Computed values

With PBEsol, we obtain for SrRh2B2 (Fddd) an E_f of -0.56 eV atom⁻¹.